## monoclinic AgSb4 [P21/c], 121Sb nuclear gamma resonance (NGR) spectrum
r²SCAN+rVV10 results
mean IS (vs. InSb): -2.15 mm/s

## monoclinic C2OTi4 [C2/m]
r2SCAN meta-GGA results
shear modulus G: 120 GPa
E: 299 GPa
transverse contraction ratio: 0.24
mass density: 4.85 g/cm³
bulk modulus B: 191 GPa
AU: 0.68